Simulation summary

| Crystal | Symmetry | Method | Remark | ΔE<sub>f</sub> [eV/atom] | experiment |
|---|---|---|---|---|---|
| CaAuAs | P63/mmc | r2SCAN | - | -0.99 | - |
| PSi | R3m | LDA | - | -0.14 | PSi (Cmc21): formation enthalpy = -61.9 kJ/mol (298 K) |
| Na4CdH6 | Cc | r2SCAN | - | -0.17 | - |
| TiNbSb | P4/nmm | AM05 | doubtful: it includes the strain energy of another functional's geometry | -0.37 | - |
| In<sub>7</sub>Sr<sub>2</sub> | P-3m1 | r2SCAN | - | -0.43 | - |
| monoclinic P<sub>2</sub>W | - | BEEF-vdW | - | -0.33 | - |
| Ir<sub>3</sub>La<sub>2</sub>MnP<sub>4</sub> | P-4m2 | HSE06 | - | -0.97 | - |
| Au<sub>4</sub>Ga<sub>30</sub>PdY<sub>5</sub> | P4/m | r2SCAN | - | -0.36 | - |
| AlF<sub>6</sub>LiMg | P321 | r2SCAN | - | -3.73 | - |
| AlSr<sub>2</sub>Zn<sub>7</sub> | P-4m2 | r2SCAN | - | -0.26 | - |
| B<sub>2</sub>CaHfO<sub>6</sub> | R-3 | PBE0 | - | -3.08 | - |
| Au2InSn7 | P1 | PBEsol | - | -0.13 | - |
| CdGeLi<sub>2</sub>Se<sub>2</sub>Te<sub>2</sub> | Fmm2 | PET-OMAD-S (machine-learned potential) | - | -0.58 | - |
| AgCF<sub>3</sub>O<sub>3</sub>Se | R-3 | r2SCAN+rVV10 | - | -1.00 | - |
| Cu<sub>7</sub>Mn<sub>11</sub>O<sub>24</sub> | P1 | r2SCAN+U | - | -1.59 | - |
| normal spinel Mg<sub>2</sub>O<sub>4</sub>Ti | Fd-3m | r2SCAN | - | -3.16 | formation enthalpy = -2163.3 kJ/mol, or -3.203 eV/atom (298 K) |
| Ru<sub>2</sub>WZn | P4/mmm | PET-OMat-S (machine-learned potential) | - | -0.08 | - |
| As<sub>5</sub>BiY<sub>6</sub> | C2/m | r2SCAN | - | -1.70 | - |
| Ag<sub>2</sub>O<sub>4</sub>ScY | Pbcm | r2SCAN | - | -2.48 | - |
| Ca<sub>2</sub>NPSr | P4/mmm | PBEsol | - | -1.02 | - |
| Pt2Bi | P63/mmc | r2SCAN+rVV10 | - | 0.06 | - |
| Rh7Sn | Fm-3m | r2SCAN | - | -0.14 | - |
| CoPd<sub>2</sub>PtS<sub>6</sub> | R-3 | HSE06 | - | -0.21 | - |
| BaSrLa2Se6 | Cm | optB88-vdW | doubtful: it includes the strain energy of another functional's geometry | -1.87 | - |